First-principles data

compound & symmetry & method & result \\
\hline
Al3Si & Pm-3m & r²SCAN+D3(BJ) & volume of the unit cell 60.15 Å³; number of formula units Z 1 \\
Y2CuIn & #225 & r2SCAN meta-GGA & volume of the unit cell (Z = 4) 385.9 Å³ \\